Computed values

Task: estimate the r2SCAN+rVV10 result for Y₂LaP₃ (space group C2/m).
Answer: unit cell volume 584.4 Å³ and number of formula units Z 4

Q: What does r2SCAN+rVV10 give for 1T-NiTe₂ (space group P3̄m1)?
A: The unit cell volume (3 atoms) is 67.86 Å³.

Task: estimate the PBEsol result for Pt2PdB (space group Cmcm).
Answer: unit cell volume (16 atoms) 210.1 Å³

Task: estimate the r2SCAN result for Ni₂RhCo₃Al₂ (space group Fmmm) (remark: doubtful: the cell isn't fully relaxed).
Answer: unit cell volume 379.1 Å³ and number of formula units Z 4

Task: estimate the PBEsol result for Dy2CuO4 (space group I4/mmm).
Answer: unit cell volume (Z = 2) 167.7 Å³ and volume per atom 11.98 Å³

Q: What does HSE06 give for Mn2CoNi (space group C2/m)?
A: The unit cell volume (16 atoms) is 160.9 Å³ and the volume per atom is 10.06 Å³.

Q: What does PBEsol give for Ti6AlCdP (space group P-62c)?
A: The unit cell volume (Z = 2) is 294.3 Å³.

Q: What does r2SCAN give for CaY3 (space group P-6m2)?
A: The unit cell volume is 141.2 Å³ and the number of atoms in the cell is 4.